DFT results

- DyCo12B6 (space group R-3m): r2SCAN energy above the convex hull 23 meV atom⁻¹, electronic DOS g(E_F) 0.58 per eV per atom, bare Sommerfeld coefficient 26.0 mJ/(mol K²), ρ_calc 8.39 g/cm³, net non-4f magnetic moment 9.56 μB per formula unit